Simulation summary

When a F-on-O antisite in SnB2O3F2 (P31m) (optimal growth conditions for forming the defect) is calculated with r²SCAN+rVV10 with HSE06 band edges (remark: further charges may be stable), the defect formation energy at the valence band maximum (q = +1) is -1.69 eV, the defect formation energy at the valence band maximum (q = 0) is 2.48 eV and the defect formation energy at the valence band maximum (q = -1) is 7.25 eV.
When holes in ZrRhSb (F-43m) is calculated with HSE06 + SOC, the thermoelectric power (TEP) at 900 K with doping of 1e+18 per cubic centimetre is 683 μV K⁻¹, the thermoelectric power (TEP) at 900 K with doping of 1e+19 per cubic centimetre is 486 μV K⁻¹, the thermoelectric power (TEP) at 900 K with doping of 1e+20 per cubic centimetre is 294 μV K⁻¹ and the thermoelectric power (TEP) at 900 K with doping of 1e+21 per cubic centimetre is 138 μV K⁻¹.
We ran r²SCAN+U on Ti2V4O9 (P-3c1) and found that its gravimetric heat capacity at constant volume (298 K) is 0.632 J/(g K).
When SrCeScO4 (Cmc2_1) is calculated with r²SCAN+U, the average Bader charge of Sr is 1.58 e, the average Bader charge of Ce is 2.08 e, the average Bader charge of Sc is 2.04 e and the average Bader charge of O is -1.42 e.
When Na14Cd2O9 (P-3) (at 300 kelvin) is calculated with DFT-r2SCAN, the a-axis lattice thermal conductivity of a single 100 nm grain is 1.9 W/m·K, the lattice contribution to the thermal conductivity along b within one grain of size 100 nm is 1.9 W/m·K and the phonon thermal conductivity in the c direction inside one 100 nm grain is 1.8 W/m·K.
We ran DFT-HSE06 on a missing Al atom in Al3O3N (R-3m) (at (0, 0, 0), Wyckoff 3a) and found that its trap level E_t − E_v (3-/2-) is 1.77 eV and its trap depth E_c − E_t (3-/2-) is 4.08 eV.
We ran DFT-r2SCAN on Zn (P63/mmc) and found that its shear modulus μ is 39.8 GPa, its E is 100 GPa, its Poisson coefficient is 0.26, its ρ is 7.40 g/cm³, its modulus of hydrostatic compression is 49.6 GPa and its universal anisotropic index is 3.7. In the lab, Zn (hcp, P63/mmc) shows a shear modulus of 42 GPa, a Young's modulus of 105 GPa, a Poisson's ratio of 0.257 (polycrystal), a density of 7133 kg/m³ (298 K) and a bulk modulus of 72 GPa.
We ran r²SCAN+U on Rb4LaNp3O12 (C2/m) and found that its enthalpy of formation is -2.92 eV per atom.
When Nb6MoRh (Cmmm) is calculated with LDA (VWN), the mean density of states in a window of roughly ±0.2 eV centred on E_F is 0.629 states/eV per atom.
When RuPdNi2 (P4/mmm) (with the lattice vectors of MnPdNi2) is calculated with PBEsol+DMFT, the max. long-lived d moment (PM state) is 0.627 Bohr magnetons, the highest instantaneous on-site magnetic moment of the d electrons is 1.662 Bohr magnetons and the quasiparticle mass enhancement is 1.697.
We ran r²SCAN+SOC on FeB-type hafnium monosilicide (strained +3.38% in shear between [010] and [100]) and found that its mean density of states in a window of roughly ±0.2 eV centred on E_F is 0.189 states/eV per atom, its strain energy per atom is 9.270 meV per atom and its τ is 5.205 GPa.
We ran r²SCAN+rVV10 on Sr2SnSe3 (Immm) (remark: has imaginary modes; without LO-TO splitting) and found that its ω_max(Γ) is 164 cm⁻¹.
We ran r²SCAN+rVV10 on C4H5CdClN2O3 (P2_1/c) and found that its effective mass of electrons at an angle of 23° to the crystallographic a axis is 8.3 m₀, its effective electron mass in the b direction is 12 m₀ and its conduction-band effective mass at 23° from the normal to the (001) plane is 22 m₀.
We ran r²SCAN+rVV10 on Rb2Pu2HfSe6 (C2/m) and found that its net magnetic moment μ is 0.91 μB per atom.
We ran DFT-r2SCAN on MgSi (Cmcm) and found that its enthalpy of formation is -0.01 eV per atom.
We ran DFT-r2SCAN on V-phase Mg2Cu6Al5 and found that its ε″ (interband, 0.5 eV) is 87, its ε″ (interband, 0.75 eV) is 58, its ε″ (interband, 1 eV) is 47, its ε″ (interband, 1.25 eV) is 38, its ε″ (interband, 1.5 eV) is 28 and its ε″ (interband, 2 eV) is 28.
We ran r²SCAN+U on SrCr(PO4)2 (P-1) and found that its magnetic ordering (Curie) temperature is 4.7 K, its magnetic ordering temperature in the mean-field approximation is 25 K, its Curie-Weiss temperature θ_CW is 25 K, its magnon bandwidth is 13 meV, its stiffness constant D in the magnon dispersion E = Dq² is 5.2 meV Å² and its exchange stiffness is 0.03 pJ/m.
We ran DFT-r2SCAN on Ni4Zn3 (R-3) and found that its 3d orbital population per Ni atom (occupied states) is 9.0, its centroid of the occupied Ni 3d PDOS (E_F = 0) is -1.82 eV, its 3d orbital population per Zn atom (occupied states) is 10 and its centroid of the occupied Zn 3d PDOS (E_F = 0) is -7.44 eV.
When vacancy-ordered double perovskite cesium titanium(IV) chloride (at 300 kelvin) is calculated with r²SCAN+rVV10, the frequency at 50% cumulative lattice thermal conductivity for 100 nm grains is 32 cm⁻¹ and the frequency at 90% cumulative lattice thermal conductivity for 100 nm grains is 242 cm⁻¹.
When Sc6Pt5Ag (Immm) is calculated with DFT-r2SCAN, the average Bader volume per Sc atom is 10.3 Å³, the average Bader volume per Pt atom is 26.4 Å³ and the average Bader volume per Ag atom is 22.0 Å³.
We ran r²SCAN+rVV10 on HfB2(0001) (P6/mmm) deposited on LaRu2(110) (Fd-3m), lattice match 4 and found that its work of separation W_sep is 6.01 J/m2, its shortest interatomic distance across the interface is 2.12 Å and its contact potential is 2.61 eV.
When Chevrel-phase Mo3Te4 is calculated with DFT-r2SCAN, the wavelength of the dip in R(λ) is 520 nm and the dip reflectivity R_dip is 37 %.
We ran PBEsol+DMFT on VSe (vanadium(II) selenide) (P-6m2) and found that its max. long-lived d moment (PM state) is 0.560 Bohr magnetons, its highest instantaneous on-site magnetic moment of the d electrons is 2.045 Bohr magnetons and its quasiparticle mass enhancement is 1.547.
We ran DFT-r2SCAN on Ba3CuSn3 (C2/m) and found that its ρλ figure of merit along the worst transport axis is 212 ×10⁻¹⁶ Ω m².